Computed values

Task: estimate the r2SCAN+rVV10 on a learned potential's paths result for Pb migration by the vacancy mechanism in alpha-PbO (P4/nmm) (charge: 2, path: the easiest that leads in all three directions).
Answer: E$_{m}$ (3D) 2.09 eV